DFT results

Within HSE06 + SOC, the ZnS0.0625Se0.9375/magnesium sulfide interface on GaAs(001) is found to have a CBO (second layer relative to the first layer) of 0.558 eV, a VBO (first layer relative to the second layer) of 1.636 eV, a computed band gap of the first layer of 2.340 eV and a computed band gap of the second layer of 4.534 eV. the In0.8125Ga0.1875P0.625Sb0.375/In0.0625Al0.0625Ga0.875Sb interface on InAs(001) was studied in HSE06 + SOC, where its CBO (second layer relative to the first layer) equals 0.417 eV, its VBO (first layer relative to the second layer) equals -0.381 eV, its computed band gap of the first layer equals 0.566 eV and its computed band gap of the second layer equals 0.601 eV. the In0.125Ga0.875As/Al0.25Ga0.75As interface on AlP0.75Sb0.25(001) was studied in HSE06 + SOC, where its CBO (second layer relative to the first layer) equals 0.333 eV, its VBO (first layer relative to the second layer) equals 0.204 eV, its computed band gap of the first layer equals 1.10 eV and its computed band gap of the second layer equals 1.63 eV. Within HSE06 + SOC, the In0.4375Ga0.5625P/Al0.875Ga0.125As0.9375P0.0625 interface on GaAs(110) is found to have a CBO (second layer relative to the first layer) of -0.008 eV, a VBO (first layer relative to the second layer) of 0.050 eV, a computed band gap of the first layer of 1.942 eV and a computed band gap of the second layer of 1.984 eV. the In0.25Ga0.75As0.6875Sb0.3125/Al0.5625Ga0.4375As0.375Sb0.625 interface on InP(001) was studied in HSE06 + SOC, where its CBO (second layer relative to the first layer) equals 0.780 eV, its VBO (first layer relative to the second layer) equals 0.0394 eV, its computed band gap of the first layer equals 0.550 eV and its computed band gap of the second layer equals 1.37 eV. the indium phosphide/In0.625Ga0.375As0.9375P0.0625 interface on InP(001) was studied in HSE06 + SOC, where its CBO (second layer relative to the first layer) equals -0.354 eV, its VBO (first layer relative to the second layer) equals -0.434 eV, its computed band gap of the first layer equals 1.384 eV and its computed band gap of the second layer equals 0.595 eV. the Al0.0625Ga0.9375As/Al0.5Ga0.5As0.6875P0.3125 interface on GaAs(001) was studied in HSE06 + SOC, where its CBO (second layer relative to the first layer) equals 0.164 eV, its VBO (first layer relative to the second layer) equals 0.349 eV, its computed band gap of the first layer equals 1.373 eV and its computed band gap of the second layer equals 1.886 eV. Within HSE06 + SOC, the In0.625Ga0.375P/gallium arsenide interface on GaAs(001) is found to have a CBO (second layer relative to the first layer) of -0.040 eV, a VBO (first layer relative to the second layer) of -0.401 eV, a computed band gap of the first layer of 1.745 eV and a computed band gap of the second layer of 1.304 eV. Within HSE06 + SOC, the Cd0.5Mg0.5S0.4375Se0.5625/Zn0.3125Cd0.6875Se interface on InP(001) is found to have a CBO (second layer relative to the first layer) of -0.405 eV, a VBO (first layer relative to the second layer) of -0.648 eV, a computed band gap of the first layer of 2.609 eV and a computed band gap of the second layer of 1.556 eV.